Calculated properties

r2SCAN meta-GGA predicts that intermetallic CoRuZnSn (F-43m, cubic) has a largest local spin moment inside an integration sphere of 1.21 μB.
SevenNet-l3i5+D3(BJ) (machine-learned potential) predicts that GaIn4P2As3 (Imm2, orthorhombic) (biaxial ε∥ = +2%, (001) plane) has an E(ε) − E(0) of 5.631 meV atom⁻¹ and an average in-plane stress (tensile positive) of 1.681 GPa.